Computed values

HLE16 run on orthorhombic MgCd3S2Te2 (space group Amm2) finished: conduction-band effective mass = 0.23 m0
r²SCAN run on CuAuB2Se4 (space group I-4) finished: density = 6.90 g/cc, formation energy ΔEcp relative to the most competing phases = 146 meV per atom, cohesion energy = 3.79 eV/atom
r²SCAN run on rhombohedral Mg3Ga2S6 (space group R3) finished: highest electromechanical coupling k² in the thickness-shear mode = 2.9 %, maximum effective transverse piezoelectric coefficient e31,f = 0.29 C m⁻², highest figure of merit for piezoelectric energy harvesting = 1.2 GPa
r2SCAN+U run on cubic spinel cadmium chromite finished: energy above the hull (EAH) = 0.0 meV per atom, density = 5.81 g/cc; vs experimental value: density = 5.79 g/cm³ (cubic, 290 K)